Simulation summary

crystal & symmetry & system & experiment & method & remark & result \\
\hline
InBF4(001) surface & Pnma & terminated by F over F and In & - & r²SCAN & - & filled surface-state position with respect to the VB maximum 0.16 eV; tensile surface stress τ averaged over in-plane directions 0.2 N/m \\
YScO2S & P4mm & at 300 K & - & r²SCAN & - & intragrain lattice thermal conductivity along a for a grain size of 100 nm 11 W/m·K; phonon thermal conductivity in the b direction inside one 100 nm grain 11 W/m·K; lattice thermal conductivity along the c axis within a single 100 nm grain 4.5 W/m·K \\
Os(0001) on GeO2(0001) (quartz structure) & - & - & - & r2SCAN+rVV10 & this method failed a lab check: a work of adhesion's change between two substrates & ideal work of separation 0.42 J m⁻²; work of adhesion (capped at twice the metal surface energy) 0.42 J m⁻²; contact angle (CA) 152 ° \\
Ba2Cu intermetallic & P-3m1 & - & - & HSE & - & lowest q = 0 optical phonon frequency ν_opt (minus sign if imaginary) 51.43 cm⁻¹ \\
ZrNb2Mo2 & Cmcm & - & - & r²SCAN & - & nearest-neighbour bond length d(Nb–Mo) 2.69 Å; nearest-neighbour bond length d(Zr–Mo) 2.83 Å \\
Ga2S3 (gallium sulfide) & Imm2 & -0.5% biaxial strain in the (001) plane & unstrained Ga2S3 (α, monoclinic, Cc): optical gap 3.44 eV & TASK & - & calculated band-gap energy 2.8 eV \\
ScCuSb2 (scandium copper antimonide) & P4/nmm & - & - & r²SCAN & - & calculated band-gap energy 0.0 eV \\
sanguite (KCuCl3) & P21/c & - & - & PBEsol+D3(BJ) & not the ground state & largest single-site spin moment (m_max) 0.038 Bohr magnetons \\
K2NaNbSe4 (potassium sodium niobium selenide) & I-42m & - & - & HSE & - & calculated band-gap energy 2.3 eV \\
Zr2PtN (zirconium platinum nitride) & Cmcm & - & - & r²SCAN & - & density of states at the Fermi level 0.70 per eV per atom \\
ZrScCo4Al2 & P4/mmm & - & - & GGA-PBEsol & - & bulk modulus B 157 GPa \\
BaSrMnSe3 & Pnma & (100) surface, ending in Ba over Se & - & r2SCAN+rVV10 & - & surface energy γ 0.8 J m⁻² \\